First-principles data

Within r2SCAN+rVV10, UBr3Cl (space group C2/m) is found to have an effective hole mass in the layer plane of 11 m₀, an effective hole mass for density of states calculations of 11 m₀, a N_v at room temperature of 9.2e+20 per cm³, a splitting between the top valence band and the next same-spin band of 0.01 eV and a ΔE to VB top of opposite spin of 1.05 eV.